anticotunnite dilithium sulfide; r²SCAN; cell volume 172.8 Å³; number of formula units Z 4
BaPt2S4 (P21/m); r²SCAN; cell volume 317.1 Å³; number of atoms in the cell 14
HoP5 (P21/m); r²SCAN; cell volume (Z = 2) 241.9 Å³
cuprous tetrachloroaluminate (CuAlCl4) (I-4); PET-OMat-S (machine-learned potential); cell volume (12 atoms) 327.8 Å³; volume per atom 27.32 Å³
ZrV6Sb6 (P6/mmm); GGA-PBE; cell volume (13 atoms) 236.9 Å³
K2RbAg3O6 (P2/m); r2SCAN-L; cell volume 196.4 Å³; number of atoms in the cell 12
HfTa3Si2 (Fmm2); GGA-PBEsol; cell volume (Z = 4) 391.2 Å³; volume per atom 16.30 Å³
Ti2GaAs3 (P-6m2); GGA-PBE; cell volume 117.5 Å³; number of formula units Z 1